r2SCAN run on amorphous Ti-Ta-Cu (30 at.% Ta and 15 at.% Cu, balance Ti) (remark: a learned potential made the glass; some cells are partly ordered) finished: material density = 8.92 g/cm3
r2SCAN+rVV10 run on vanadyl molybdate [P4/n, tetragonal] finished: D_calc = 4.22 g/cm3, decomposition energy (negative if stable) = 6 meV per atom, E_coh per atom = 5.92 eV atom⁻¹
r2SCAN+rVV10 run on amorphous aluminum zirconium gallium titanium oxide (Al₀.₃₉Zr₀.₃₉Ga₀.₁₇Ti₀.₀₅O₁.₇₂) (remark: a learned potential made the glass) finished: material density = 4.549 g/cm3, Young's modulus E = 132 GPa, average cation coordination number = 5.39, bond length averaged over all bonds = 1.983 angstrom, formation energy per atom (E_form) = -3.21 eV atom⁻¹
r2SCAN run on BrCl₄NbRb₂Se [I4mm, tetragonal] finished: D_calc = 3.435 g/cm3, nearest-neighbor distance averaged over all atoms = 2.702 angstrom, a = 7.199 angstrom, c-axis lattice parameter = 10.53 angstrom, mean nearest-neighbour (NN) separation for chlorine = 2.410 angstrom, mean nearest-neighbour (NN) separation for bromine = 2.825 angstrom
r2SCAN+rVV10 run on amorphous In55Ga37W8 oxide (remark: a learned potential made the glass) finished: material density = 6.459 g/cm3, Young's modulus E = 109.826 GPa, average cation coordination number = 5.279, bond length averaged over all bonds = 2.052 angstrom, formation energy per atom (E_form) = -1.918 eV atom⁻¹
r2SCAN run on Cu₃Te₂ [P4̄2₁m, tetragonal] (remark: elastically unstable) finished: D_calc = 7.25 g/cm3
r2SCAN run on alpha-aluminum oxide finished: D_calc = 3.99 g/cm3, E_coh per atom = 6.45 eV atom⁻¹ [expt.: density 3.98 g/cm³ (sapphire, 293 K), cohesive energy 3052 kJ/mol (α, 0 K, from formation enthalpies)]
r2SCAN run on Sc3Ni6Si2 [Im-3m] finished: D_calc = 6.05 g/cm3, decomposition energy (negative if stable) = 15 meV per atom, E_coh per atom = 5.17 eV atom⁻¹, electronic DOS g(EF) = 0.38 per eV per atom
r2SCAN run on Hf2TiN [P63/mmc] finished: D_calc = 10.76 g/cm3, decomposition energy (negative if stable) = 146 meV per atom, E_coh per atom = 6.49 eV atom⁻¹, electronic DOS g(EF) = 0.83 per eV per atom
r2SCAN run on Ru2B3 [P63/mmc] finished: D_calc = 8.25 g/cm3, decomposition energy (negative if stable) = 104 meV per atom, E_coh per atom = 6.49 eV atom⁻¹, electronic DOS g(EF) = 0.31 per eV per atom [expt.: density 8.32 g/cm³ (hexagonal, theoretical density)]
r2SCAN run on Ni₄ScSi₂ [P4₂/mnm, tetragonal] finished: D_calc = 6.39 g/cm3, decomposition energy (negative if stable) = 39 meV per atom, E_coh per atom = 5.22 eV atom⁻¹, electronic DOS g(EF) = 0.79 per eV per atom
r2SCAN+D3(BJ) run on S₂Se₄SnV₂ [C2/m, monoclinic] finished: D_calc = 5.385 g/cm3, nearest-neighbor distance averaged over all atoms = 2.463 angstrom, a = 12.03 angstrom, cell length b = 3.137 angstrom, c-axis lattice parameter = 10.32 angstrom, conventional unit cell angle β = 107.9 °
r2SCAN run on HfOs [Cmcm, orthorhombic] finished: D_calc = 17.26 g/cm3, E_coh per atom = 7.53 eV atom⁻¹, electronic DOS g(EF) = 0.751 per eV per atom
r2SCAN run on Ga₂InLa₅ [I4/mcm, tetragonal] finished: D_calc = 6.25 g/cm3
r2SCAN run on Hg₉Rh₄Sm₁₁ [Cmmm, orthorhombic] finished: D_calc = 10.94 g/cm3, decomposition energy (negative if stable) = -46 meV per atom, electronic DOS g(EF) = 0.65 per eV per atom
r2SCAN+rVV10 run on tin antimonide [P3̄m1, trigonal] finished: D_calc = 6.02 g/cm3, E_coh per atom = 3.11 eV atom⁻¹, electronic DOS g(EF) = 0.125 per eV per atom [expt.: SnSb (phase not stated): density 6.94 g/cm³]
r2SCAN+rVV10 run on amorphous Se-Sb-Te-S (14 at.% Sb, 13 at.% Te and 9 at.% S, balance Se) finished: material density = 4.640 g/cm3, Young's modulus E = 14.613 GPa, bond length averaged over all bonds = 2.516 angstrom
r2SCAN+U run on Li₃MgNi₃O₈Ru [Cmm2, orthorhombic] finished: D_calc = 5.20 g/cm3
r2SCAN run on barium platinate [P6₃mc, hexagonal] finished: D_calc = 8.053 g/cm3, nearest-neighbor distance averaged over all atoms = 2.180 angstrom, a = 5.703 angstrom, c-axis lattice parameter = 5.571 angstrom, average bond length from Pt to its 6 closest atoms = 2.039 angstrom
r2SCAN run on Au₃BaZn₂ [Cmcm, orthorhombic] finished: D_calc = 10.97 g/cm3, decomposition energy (negative if stable) = -26 meV per atom, E_coh per atom = 3.12 eV atom⁻¹, electronic DOS g(EF) = 0.36 per eV per atom
PBEsol run on Ag₂Se₆TiV₂ [P3̄1m, trigonal] finished: D_calc = 6.388 g/cm3, nearest-neighbor distance averaged over all atoms = 2.573 angstrom, a = 6.148 angstrom, c-axis lattice parameter = 6.665 angstrom, average nearest-neighbor distance at the 6-coordinate V site = 2.546 angstrom
r2SCAN+U run on F₅MgMo [C2/c, monoclinic] finished: D_calc = 3.79 g/cm3
r2SCAN run on B₁₀BePa₂ [Cmmm, orthorhombic] finished: D_calc = 7.79 g/cm3, decomposition energy (negative if stable) = 50 meV per atom, E_coh per atom = 6.47 eV atom⁻¹, electronic DOS g(EF) = 0.36 per eV per atom
r2SCAN run on Mn₂O₆Ti [P3̄1m, trigonal] finished: D_calc = 4.96 g/cm3, decomposition energy (negative if stable) = 30 meV per atom, E_coh per atom = 5.55 eV atom⁻¹
r2SCAN+rVV10 run on amorphous Te-Se-Ge (29 at.% Se and 5 at.% Ge, balance Te) (remark: a learned potential made the glass) finished: material density = 5.30 g/cm3
r2SCAN run on Al₂InO₆Sc [R3, rhombohedral] finished: D_calc = 5.16 g/cm3, decomposition energy (negative if stable) = 61 meV per atom, E_coh per atom = 6.09 eV atom⁻¹
r2SCAN+rVV10 run on amorphous Te-In-S-Se (12 at.% In, 11 at.% S and 6 at.% Se, balance Te) (remark: a learned potential made the glass; the alloy has partly unmixed) finished: material density = 5.56 g/cm3
r2SCAN run on ilmenite-type ZnSnO3 [R-3] finished: D_calc = 6.75 g/cm3, decomposition energy (negative if stable) = 54 meV per atom, E_coh per atom = 4.34 eV atom⁻¹
r2SCAN+rVV10 run on amorphous aluminum yttrium titanium oxide (Al₀.₇₄Y₀.₁₅Ti₀.₁₁O₁.₅₅₅) (remark: a learned potential made the glass) finished: material density = 3.68 g/cm3
r2SCAN run on As₃Ga₂In₄Sb₃ [P3m1, trigonal] finished: D_calc = 5.484 g/cm3, nearest-neighbor distance averaged over all atoms = 2.652 angstrom, a = 4.387 angstrom, c-axis lattice parameter = 21.59 angstrom, average nearest-neighbor distance at the 4-coordinate In site = 2.739 angstrom
r2SCAN+U run on ordered Hf₀.₅Ti₀.₅O [Imm2, orthorhombic] finished: D_calc = 9.85 g/cm3, decomposition energy (negative if stable) = 422 meV per atom
r2SCAN+rVV10 run on O₇TaY₃ [C222₁, orthorhombic] finished: D_calc = 6.42 g/cm3, decomposition energy (negative if stable) = -14 meV per atom, E_coh per atom = 7.53 eV atom⁻¹